K2CaMgF6 (potassium calcium magnesium fluoride) (Fm-3m) by PET-MAD-S 1.6 (machine-learned potential) (remark: doubtful: the cell and its end members may not have kept one structure) -> energy of mixing from KMgF3 and KCaF3 in the Pm-3m structure -3.866 meV/atom